Calculated properties

Task: estimate the r2SCAN result for Mg4Rh2Bi5 (P2/m).
Answer: bulk modulus B_0 47 GPa

Task: estimate the r2SCAN+rVV10 result for KRhSe2 (R-3m, #166).
Answer: bulk modulus B_0 62 GPa

Q: What does r2SCAN give for B4TaZr (P6/mmm, #191)?
A: The bulk modulus B_0 is 278 GPa.

Task: estimate the EAM (force field) result for TiCuAl2 (R-3m).
Answer: bulk modulus B_0 87 GPa